Simulation summary

When BiNdBa2O6 (C2/m) is calculated with r2SCAN, the n(Bi 6p) per atom summed over filled states is 1.1, the normalized first moment of the occupied Bi 6p projected density of states about the VBM is -3.34 eV, the n(O 2p) per atom summed over filled states is 5.1 and the normalized first moment of the occupied O 2p projected density of states about the VBM is -1.24 eV. We ran r2SCAN on MnCrAs (F-43m) and found that its n(Cr 3d) per atom summed over filled states is 4.9, its DOS-weighted average of E − EF over occupied Cr 3d states is -2.14 eV, its n(Mn 3d) per atom summed over filled states is 5.7, its DOS-weighted average of E − EF over occupied Mn 3d states is -3.02 eV, its n(As 4s) per atom summed over filled states is 1.7 and its DOS-weighted average of E − EF over occupied As 4s states is -11.74 eV. We ran r2SCAN on MgLa4Ge2 (Cc) and found that its n(Ge 4p) per atom summed over filled states is 3.0 and its DOS-weighted average of E − EF over occupied Ge 4p states is -1.78 eV. When Mn2P3 (C2/m) is calculated with r2SCAN, the n(Mn 3d) per atom summed over filled states is 5.9, the DOS-weighted average of E − EF over occupied Mn 3d states is -2.91 eV, the n(P 3p) per atom summed over filled states is 3.6 and the DOS-weighted average of E − EF over occupied P 3p states is -4.28 eV. When BaAg2Al2 (I4/mmm) is calculated with r2SCAN, the n(Ba 5p) per atom summed over filled states is 6.0, the DOS-weighted average of E − EF over occupied Ba 5p states is -13.53 eV, the n(Ag 4d) per atom summed over filled states is 9.8, the DOS-weighted average of E − EF over occupied Ag 4d states is -5.34 eV, the n(Al 3p) per atom summed over filled states is 2.5 and the DOS-weighted average of E − EF over occupied Al 3p states is -2.58 eV. We ran r2SCAN on In8Rh4Ca (I4/mmm) and found that its n(Rh 4d) per atom summed over filled states is 8.5, its DOS-weighted average of E − EF over occupied Rh 4d states is -2.25 eV, its n(In 5s) per atom summed over filled states is 1.0, its DOS-weighted average of E − EF over occupied In 5s states is -6.17 eV, its n(In 5p) per atom summed over filled states is 2.1 and its DOS-weighted average of E − EF over occupied In 5p states is -3.56 eV. When BeNaKCl4 (P2_1/m) is calculated with r²SCAN+rVV10, the n(K 3p) per atom summed over filled states is 6.0, the normalized first moment of the occupied K 3p projected density of states about the VBM is -11.34 eV, the n(Cl 3p) per atom summed over filled states is 5.5 and the normalized first moment of the occupied Cl 3p projected density of states about the VBM is -1.35 eV. When Al3Ni6V (P2_1/m) is calculated with r2SCAN, the n(V 3d) per atom summed over filled states is 3.9, the DOS-weighted average of E − EF over occupied V 3d states is -2.27 eV, the n(Ni 3d) per atom summed over filled states is 8.9, the DOS-weighted average of E − EF over occupied Ni 3d states is -2.34 eV, the n(Al 3p) per atom summed over filled states is 2.5 and the DOS-weighted average of E − EF over occupied Al 3p states is -4.55 eV. We ran r2SCAN on InCsGe (P4/nmm) and found that its n(Ge 4s) per atom summed over filled states is 1.5, its DOS-weighted average of E − EF over occupied Ge 4s states is -7.54 eV, its n(Ge 4p) per atom summed over filled states is 3.2 and its DOS-weighted average of E − EF over occupied Ge 4p states is -1.93 eV. When C13H9NOS (P2_1) is calculated with r²SCAN+rVV10, the n(N 2p) per atom summed over filled states is 3.6, the normalized first moment of the occupied N 2p projected density of states about the VBM is -3.63 eV, the n(S 3p) per atom summed over filled states is 3.8 and the normalized first moment of the occupied S 3p projected density of states about the VBM is -3.39 eV. We ran r2SCAN on CuCo2La3 (P2_1/c) and found that its n(La 5d) per atom summed over filled states is 2.4, its DOS-weighted average of E − EF over occupied La 5d states is -1.92 eV, its n(La 4f) per atom summed over filled states is 0.2, its DOS-weighted average of E − EF over occupied La 4f states is -1.44 eV, its n(Co 3d) per atom summed over filled states is 7.9 and its DOS-weighted average of E − EF over occupied Co 3d states is -1.58 eV. We ran r2SCAN on La8NiAl2 (C2/m) and found that its n(La 5d) per atom summed over filled states is 2.3, its DOS-weighted average of E − EF over occupied La 5d states is -1.32 eV, its n(La 4f) per atom summed over filled states is 0.2, its DOS-weighted average of E − EF over occupied La 4f states is -0.97 eV, its n(Ni 3d) per atom summed over filled states is 8.8 and its DOS-weighted average of E − EF over occupied Ni 3d states is -2.14 eV. We ran r2SCAN on Sn2Cu9Sc (R-3m) and found that its n(Sn 5p) per atom summed over filled states is 3.0 and its DOS-weighted average of E − EF over occupied Sn 5p states is -3.95 eV. When TlAuPuSe3 (Cmcm) is calculated with r²SCAN+rVV10, the n(Pu 5f) per atom summed over filled states is 5.2, the normalized first moment of the occupied Pu 5f projected density of states about the VBM is -1.47 eV, the n(Se 4p) per atom summed over filled states is 4.4 and the normalized first moment of the occupied Se 4p projected density of states about the VBM is -2.60 eV. When PdSc6As2Se3 (C2/m) is calculated with r2SCAN, the n(As 4p) per atom summed over filled states is 4.1, the DOS-weighted average of E − EF over occupied As 4p states is -3.35 eV, the n(Se 4p) per atom summed over filled states is 4.8 and the DOS-weighted average of E − EF over occupied Se 4p states is -4.76 eV. We ran r2SCAN on Mg3Pt4Ga4 (Immm) and found that its n(Pt 5d) per atom summed over filled states is 9.2, its DOS-weighted average of E − EF over occupied Pt 5d states is -3.66 eV, its n(Ga 4s) per atom summed over filled states is 1.2, its DOS-weighted average of E − EF over occupied Ga 4s states is -6.63 eV, its n(Ga 4p) per atom summed over filled states is 2.3 and its DOS-weighted average of E − EF over occupied Ga 4p states is -3.92 eV.